[AMSET without the carriers' screening of phonons (r2SCAN's bands fitted to HSE06's, with spin-orbit coupling)] yttrium platinum antimonide (No. 216), temperature: 900, bands: hse06, carriers: holes, doping: 19: AMSET thermopower at 900 K for 10¹⁹ cm⁻³ hole doping = 316 μV/K, AMSET-calculated p-type power factor maximized over carrier concentration at 900 K = 77.8 μW/(cm K²), AMSET best-axis power factor S²σ at optimal hole doping at 900 K = 77.8 μW/(cm K²), p-type power factor anisotropy at 900 K (AMSET, best-axis peak over worst-axis value at the same doping) = 1.0, p-type zT_max at 900 K for an assumed κ_lat = 2.02